Simulation summary

| compound | space group | theory | result |
|---|---|---|---|
| V3Cr3C | Fd-3m | r2SCAN, quasi-harmonic to first order | r2SCAN-calculated average linear thermal expansivity at T = 300 K 5.7 ×10⁻⁶ K⁻¹; r2SCAN average linear TEC in the range 300–1000 K 6.6 ×10⁻⁶ K⁻¹; r2SCAN-calculated mean Grüneisen constant at 300 K 1.42; constant-volume thermal pressure coefficient at 300 K from the r2SCAN functional 4.34 MPa/K |
| LiMgMn2GeAs | P4mm | r2SCAN, quasi-harmonic to first order | r2SCAN-calculated average linear thermal expansivity at T = 300 K 18.8 ×10⁻⁶ K⁻¹; r2SCAN-calculated mean Grüneisen constant at 300 K 1.40; constant-volume thermal pressure coefficient at 300 K from the r2SCAN functional 3.10 MPa/K |
| CaPd2As2 | I4/mmm | r2SCAN, quasi-harmonic to first order | r2SCAN-calculated average linear thermal expansivity at T = 300 K 17.2 ×10⁻⁶ K⁻¹; r2SCAN average linear TEC in the range 300–1000 K 17.8 ×10⁻⁶ K⁻¹; r2SCAN-calculated mean Grüneisen constant at 300 K 2.30; constant-volume thermal pressure coefficient at 300 K from the r2SCAN functional 4.89 MPa/K |
| TiNiAs2 | Pnma | r2SCAN, quasi-harmonic to first order | r2SCAN-calculated average linear thermal expansivity at T = 300 K 12.4 ×10⁻⁶ K⁻¹; r2SCAN average linear TEC in the range 300–1000 K 13.2 ×10⁻⁶ K⁻¹; r2SCAN-calculated mean Grüneisen constant at 300 K 1.82; constant-volume thermal pressure coefficient at 300 K from the r2SCAN functional 4.70 MPa/K |